First-principles data

Compound & Space group & System & Method & Result \\
\hline
Ti$_{3}$CP & Cmcm & - & r2SCAN & Re(ε) at 633 nm 1.5; ε$_{2}$ at 633 nm 20 \\
La2Rh4ZnGa3 & P-4m2 & neutral Rh vacancy (site 2 of 3), 30-atom cell & HISS & density of states within about 0.4 eV of the Fermi energy 0.423 states/eV per atom \\
PtPd$_{2}$Ni$_{6}$ & C2/m & - & PET-OMat-S (machine-learned potential) & bulk modulus B 194 GPa \\
COSe & R3m & - & HSE06+BSE & binding energy E$_{bind}$ of the lowest momentum-direct exciton 3.783 eV; lowest bright exciton energy 3.998 eV \\